{"formula": "Co2Si on AlP(001)", "xc": "r²SCAN with HSE06 band edges", "remark": "this method failed a lab check: a barrier's change between two contacts on one III–V crystal; this method failed a lab check: a barrier's change between two nitrides or other such compounds on Si or Ge", "electron barrier height [eV]": 0.77, "hole barrier height [eV]": 1.48}
{"formula": "monolayer MoSi2N4 on Sn(101)", "xc": "r²SCAN+rVV10 with HSE06 band edges", "remark": "this method failed a lab check: a barrier's change between two contacts, against spectra", "electron barrier height [eV]": 0.454, "hole barrier height [eV]": 1.923}
{"formula": "ZrZn2 contact to zinc oxide (0001)", "xc": "r²SCAN with HSE06 band edges", "remark": "this method failed its lab check", "electron barrier height [eV]": -1.11, "hole barrier height [eV]": 3.61}
{"formula": "hafnium oxide (010) (Pbca) with a hexagonal terbium (10-10) overlayer", "xc": "r²SCAN+rVV10 with HSE06 band edges", "remark": "this method failed a lab check: a barrier's change between two metals on one substrate; 4f levels left out", "electron barrier height [eV]": 0.85, "hole barrier height [eV]": 5.16}